Calculated properties

orthorhombic PtPdSi2 in Pmn21 by DFT (PBEsol) → cell volume V 117.8 Å³, number of atoms in the cell 8
orthorhombic Ti3TeSe in Cmcm by r2SCAN+D3(BJ) → cell volume V 406.8 Å³, number of formula units Z 4, volume per atom 20.34 Å³
millerite (nickel monosulfide) by r2SCAN meta-GGA → cell volume V (hexagonal axes, Z = 9) 249.7 Å³
YMoB4 in P6/mmm by MS1 → cell volume V 60.28 Å³, number of formula units Z 1
tetragonal Ga4CN2O in I-42m by MACE-MPA-0 (machine-learned potential) → cell volume V 193.3 Å³, number of atoms in the cell 16
tetragonal ScInN2 in P4/mmm by DFT-LDA → cell volume V 46.19 Å³, number of formula units Z 1
orthorhombic La2NiSn6 in Amm2 by r2SCAN meta-GGA → cell volume V (Z = 2) 480.4 Å³
LiTaO3 in Pm-3m by PET-OMat-S (machine-learned potential) → cell volume V (Z = 1) 62.10 Å³, volume per atom 12.42 Å³
cubic Ti3AlN4 in P-43m by PET-MAD-S 1.6 (machine-learned potential) → cell volume V 93.22 Å³, number of atoms in the cell 8
orthorhombic GdTaO3 in Amm2 by HSE06 hybrid DFT → cell volume V 517.2 Å³, number of formula units Z 8
luzonite-type In3GaAs4 in P-43m by PW91 → cell volume V 223.7 Å³, number of formula units Z 1, volume per atom 27.97 Å³
tetragonal Mn4Al4SiGe3 in I4mm by r2SCAN meta-GGA → cell volume V 350.5 Å³, number of atoms in the cell 24
LiGeBiSe3 in P3m1 by MS2 → cell volume V 139.5 Å³, number of atoms in the cell 6
rhombohedral Co4Fe in R-3m by MACE-MPA-0 (machine-learned potential) → cell volume V (hexagonal axes) 167.9 Å³, number of formula units Z 3, volume per atom 11.19 Å³
Cs2HfCl6 in Fm-3m by DFT (PBE) → cell volume V (Z = 4) 1243 Å³
orthorhombic SrCaAsN in Cmcm by DFT (PBEsol) → cell volume V 337.7 Å³, number of atoms in the cell 16
tetragonal Ca2Mg5Zn2Al in P4/mbm by r2SCAN meta-GGA → cell volume V 460.6 Å³, number of atoms in the cell 20
AlCu in R-3m by WC → cell volume V (hexagonal axes, 6 atoms) 80.17 Å³
Tl3Lu3WO12 in R3 by r2SCAN meta-GGA → cell volume V (hexagonal axes) 759.2 Å³, number of formula units Z 3
orthorhombic CoNiSi in Pnma by MACE-MPA-0 (machine-learned potential) → cell volume V 128.2 Å³, number of atoms in the cell 12, volume per atom 10.68 Å³
orthorhombic Pb2HfTiO6 in Pmm2 by DFT (PBE) → cell volume V 138.6 Å³, number of formula units Z 1
monoclinic Nd2B6O10(OH)4·H2O in C2/c by r2SCAN+rVV10 → cell volume V (116 atoms) 1082 Å³
Cs2NaCoF6 in R-3m by r2SCAN+U → cell volume V (hexagonal axes) 1018 Å³, number of atoms in the cell 60
BaSc2TiO6 in R32 by r2SCAN meta-GGA → cell volume V (hexagonal axes) 395.0 Å³, number of atoms in the cell 30